DFT results

DFT (r2SCAN) gives Ba2ZrTiN4 (P4mm) a rms displacement at 298 K (Ba, c) of 0.092 Å, a rms displacement at 298 K (Ba, perpendicular to c) of 0.090 Å, a rms displacement at 298 K (Zr, c) of 0.065 Å, a rms displacement at 298 K (Zr, perpendicular to c) of 0.061 Å, a rms displacement at 298 K (Ti, c) of 0.068 Å and a rms displacement at 298 K (Ti, perpendicular to c) of 0.064 Å.
r2SCAN+rVV10 predicts that Cs2UO2Cl4 (C2/m) has a rms displacement at 298 K (O, a) of 0.166 Å, a rms displacement at 298 K (O, b) of 0.220 Å, a rms displacement at 298 K (O, c) of 0.171 Å, a rms displacement at 298 K (Cl, a) of 0.169 Å, a rms displacement at 298 K (Cl, b) of 0.165 Å and a rms displacement at 298 K (Cl, c) of 0.174 Å.
DFT (r2SCAN) predicts that LaYS3 (P21/m) has a rms displacement at 298 K (S, a) of 0.093 Å, a rms displacement at 298 K (S, b) of 0.089 Å and a rms displacement at 298 K (S, c) of 0.092 Å.
r2SCAN+rVV10 gives BaGa2Te4 (P4/nbm) a rms displacement at 298 K (Ba, c) of 0.152 Å, a rms displacement at 298 K (Ba, perpendicular to c) of 0.121 Å, a rms displacement at 298 K (Ga, c) of 0.101 Å, a rms displacement at 298 K (Ga, perpendicular to c) of 0.128 Å, a rms displacement at 298 K (Te, c) of 0.115 Å and a rms displacement at 298 K (Te, perpendicular to c) of 0.123 Å.